WC run on Mg4TeSe3 [P63mc] (remark: doubtful: it includes the strain energy of another functional's geometry) finished: alloy formation enthalpy from the P63mc parent compounds MgTe and MgSe = 8.190 meV per atom